First-principles data

compound & case & functional & remark & E(2+/0) - E$_{VBM}$ [eV] & E$_{CBM}$ - E(2+/0) [eV] & E(0/2-) - E$_{VBM}$ [eV] & E$_{CBM}$ - E(0/2-) [eV] \\
\hline
wurtzite-stannite Cu2MgSiS4 & Er on Cu's site & HSE06 & 4f levels left out & 1.67 & 1.39 & 2.57 & 0.49 \\